Simulation summary

Compound & Space group & Method & Result \\
\hline
CGeSi₆ & Amm2, No. 38 & SCAN & calculated VBM–CBM gap 0.0 eV \\
EuH₆KMn & F4̄3m, No. 216 & r2SCAN & average Bader volume of K 17.7 Å^3; average Bader volume of Eu 20.9 Å^3; average Bader volume of Mn 10.8 Å^3; average Bader volume of H 9.8 Å^3 \\